{"compound": "chalcopyrite GaAgSe₂", "space_group": "I-42d, #122", "method": "r2SCAN+D4", "magnetic moment per formula unit [μB]": 0.00}
{"compound": "Zr₂BCl₂", "space_group": "R-3m, #166", "method": "rev-vdW-DF2", "magnetic moment per formula unit [μB]": 0.00}
{"compound": "Ta₂CaO₆", "space_group": "P-31m, #162", "method": "HSE", "magnetic moment per formula unit [μB]": 0.00}
{"compound": "Hf₂Ba₃O₇", "space_group": "I4/mmm, #139", "method": "r2SCAN+rVV10", "magnetic moment per formula unit [μB]": 0.00}
{"compound": "ScFeRh2", "space_group": "P4/mmm", "method": "GGA-PBE", "magnetic moment per formula unit [μB]": 0.00}
{"compound": "monoclinic CoGe", "space_group": "C2/m", "method": "GGA-PBEsol", "magnetic moment per formula unit [μB]": 0.00}
{"compound": "InMg₃Sm₂", "space_group": "R-3m, #166", "method": "r²SCAN", "remark": "4f moments left out", "magnetic moment per formula unit [μB]": 0.00}
{"compound": "Ni₆O₇", "space_group": "P-1, #2", "method": "r2SCAN+U", "magnetic moment per formula unit [μB]": 0.00}
{"compound": "TiCs₂O₃", "space_group": "Cmcm, #63", "method": "r2SCAN+U", "magnetic moment per formula unit [μB]": 0.00}
{"compound": "Hf₃ScCsTe₂S₆", "space_group": "P-3m1, #164", "method": "r2SCAN+rVV10", "magnetic moment per formula unit [μB]": 0.00}
{"compound": "TlCo₂Se₂", "space_group": "I4/mmm, #139", "method": "GGA-PBEsol", "remark": "other calculations of this phase find no net moment", "magnetic moment per formula unit [μB]": 1.61}
{"compound": "CrAuO₂", "space_group": "R-3m, #166", "method": "r2SCAN+U", "magnetic moment per formula unit [μB]": 0.00}